DFT-r2SCAN gives In2Pd3Mg3 (space group Immm) a states at the Fermi level per eV per atom of its element (Pd 4d) of 0.16, a states at the Fermi level per eV per atom of its element (In 5s) of 0.11 and a states at the Fermi level per eV per atom of its element (In 5p) of 0.31. r²SCAN+rVV10 predicts that SnSe(100) [Pnma] covered by TbMg(111) (remark: this method failed a lab check: work of separation) has a work of separation of 2.15 J/m². DFT-r2SCAN gives Au3YO6 (space group P-1) a formation energy of -1.1 eV per atom. r²SCAN+rVV10 predicts that Fm-3m TiN(100) on I4/mmm Cs2HgO2(001) has a shortest distance across of 1.69 Å and an interface dipole of 0.0601 eV. r²SCAN+rVV10 shifted to the HSE06 gap predicts that CrAt3 (space group R-3) has a calculated onset above band gap of 0.24 eV, an onset of direct absorption at 10 per μm of 1.69 eV, a direct absorption at 589 nm of 35 per μm and an efficiency of an ideal solar cell 0.5 μm thick by direct absorption of 25.8 %. r²SCAN+rVV10 predicts that CdDyCsTe3 (space group Cmcm) (at a temperature of 300 K) has a lattice thermal conductivity of 1.1 W/(m K), an isotopically pure lattice thermal conductivity of 1.1 W/(m K), a lattice thermal conductivity in 100 nm grains of 0.85 W/(m K), a lattice thermal diffusivity of 0.95 mm²/s, an isochoric heat capacity of 1.11 MJ/(m³ K) and a heat capacity weighted anharmonic linewidth percent of frequency of 2.1. DFT-r2SCAN predicts that IrZrSc2 (space group Cmcm) has a unscreened plasma energy of free electrons of 2.96 eV, a least unscreened plasma energy over polarisations of 1.86 eV, a lowest plasmon of 13.78 eV, a plasmonic quality −ε1/ε2 at 633 nm of 0.02, a sunlight absorbed by an opaque piece of 44 % and a daylight through a 10 nm film of 25 %. DFT-r2SCAN gives Pt2Ta (space group Cmcm) an absorption of a small sphere in water (400 to 700 nm) of 5.3 μm²/μm³ and an absorption of a small sphere in water (700 to 1350 nm) of 3.5 μm²/μm³. r²SCAN+rVV10 gives ZrZn6Ba6S14 (space group I4/mcm) a vibrational free energy (50 K) of 32 meV/atom, a vibrational free energy (100 K) of 27 meV/atom, a vibrational free energy (200 K) of 7 meV/atom, a vibrational free energy (298 K) of -24 meV/atom, a vibrational free energy (600 K) of -161 meV/atom and a vibrational free energy (1000 K) of -402 meV/atom. DFT-r2SCAN gives AgGa6Al2 (space group P-6m2) a mean Bader basin volume (Ag) of 17.8 Å³, a mean Bader basin volume (Ga) of 17.9 Å³ and a mean Bader basin volume (Al) of 15.1 Å³. HSE06 with spin–orbit coupling gives hole-type charge carriers in Al4CaBaO8 (space group P-31m) a Seebeck coefficient at 300 K (doping 1e+18 per cm³) of 702 μV/K, a Seebeck coefficient at 300 K (doping 1e+19 per cm³) of 505 μV/K, a Seebeck coefficient at 300 K (doping 1e+20 per cm³) of 314 μV/K and a Seebeck coefficient at 300 K (doping 1e+21 per cm³) of 154 μV/K. M05-2X predicts that silicon dioxide (space group Ibam) has a calculated widest gap near the Fermi level of 10.76 eV and a calculated gap between filled and empty levels of 10.76 eV. Experiment gives SiO2 (amorphous, fused silica) a band gap of 9.0 eV (298 K). r²SCAN+rVV10 and r²SCAN gives Ag2CdSiTe2Se2 (space group C2) a strongest infrared line of 401 cm-1, a strongest infrared line's intensity of 350 km/mol, a total infrared intensity of 1428 km/mol and a highest polar longitudinal frequency of 413 cm-1. DFT-r2SCAN gives RbBaMn4As4 (space group P4/mmm) a largest atomic moment of 3.86 μB, a magnetisation of 0.00 T, a size of the spin polarisation at Fermi level of 0.00 % and a lead of parallel spins over the best other order of -304 meV per magnetic atom. DFT (LDA) gives Ti2Ni (space group I4/mcm) (remark: doubtful: it includes the strain energy of another functional's geometry) a formation energy of -0.3 eV per atom. Experiment gives Ti2Ni (Fd-3m) a formation enthalpy of -0.2891 eV/atom (298 K). r²SCAN+rVV10 predicts that Ca3SnO(110) covered by Nb3B2(100) (remark: this method failed a lab check: work of separation) has a work of separation of 1.81 J/m².